Crystal & Space group & Theory & Unit cell volume (hexagonal axes, 24 atoms) [Å³] & Volume per atom [Å³] \\
\hline
ordered AlSe0.5S0.5 & R3m, rhombohedral & PBE+D3(BJ) & 549.3 & 22.89 \\